At the G0W0 from r2SCAN level, CoCl [Fm3̄m] (start: r²SCAN) shows an Eg (G0W0/r2SCAN) of 1.52 eV, a minimum spin-conserving direct band gap (r2SCAN+G0W0) of 1.82 eV, a splitting between majority- and minority-spin conduction band minima in r²SCAN-based G0W0 of 0.00 eV and a quasiparticle spin splitting of the VB edge in r²SCAN-based G_0W_0 of 0.00 eV.